Calculated properties

| Formula | Symmetry | Method | Remark | Result |
|---|---|---|---|---|
| rhombohedral CoNi$_4$Be$_5$ | R$\bar{3}$m, #166 | r2SCAN | - | density 6.54 g/cm3; formation energy ΔE$_{cp}$ relative to the most competing phases 6 meV atom⁻¹; cohesion energy 4.67 eV/atom; total density of states (TDOS) at E$_F$ 0.19 per eV per atom |
| monoclinic Cs$_2$Cu$_2$TiSiO$_6$ | P2/c, #13 | r2SCAN+rVV10 | - | density 4.51 g/cm3; formation energy ΔE$_{cp}$ relative to the most competing phases 131 meV atom⁻¹; cohesion energy 5.21 eV/atom |
| triclinic GeSeS$_3$ | P1, #1 | r2SCAN+rVV10 | - | density 3.28 g/cm3; formation energy ΔE$_{cp}$ relative to the most competing phases 19 meV atom⁻¹; cohesion energy 3.42 eV/atom |
| trigonal Fe$_3$Co$_2$Ni | P$\bar{3}$m1, #164 | r2SCAN+rVV10 | - | density 8.40 g/cm3; formation energy ΔE$_{cp}$ relative to the most competing phases 69 meV atom⁻¹; cohesion energy 5.06 eV/atom; total density of states (TDOS) at E$_F$ 1.44 per eV per atom |
| Ba2SnSbP | P21/m | r2SCAN+rVV10 | elastically unstable | density 4.86 g/cm3 |
| amorphous (HfO$_2$)$_{0.659}$(Y$_2$O$_3$)$_{0.198}$(MgO)$_{0.144}$ | - | r2SCAN+rVV10 | a learned potential made the glass | density 7.498 g/cm3; elastic modulus (E) 134.233 GPa; average cation coordination number 6.234; average bond distance 2.166 Å; energy of formation ΔE$_f$ -3.708 eV/atom |
| triclinic NiSb$_2$Te$_5$ | P1, #1 | r2SCAN+rVV10 | - | density 6.49 g/cm3; formation energy ΔE$_{cp}$ relative to the most competing phases 25 meV atom⁻¹; cohesion energy 3.02 eV/atom; total density of states (TDOS) at E$_F$ 0.26 per eV per atom |
| TbCu4Cd | F-43m | r2SCAN | - | density 9.54 g/cm3; formation energy ΔE$_{cp}$ relative to the most competing phases -50 meV atom⁻¹; total density of states (TDOS) at E$_F$ 0.43 per eV per atom |